DFT results

[r2SCAN+U] monoclinic Sr2Fe(BO3)2 (#12): density = 4.53 g/cm3
[DFT-r2SCAN] tetragonal Li4CuTiSi2O9 (#99): density = 3.14 g/cm3, cohesive energy = 5.50 eV atom⁻¹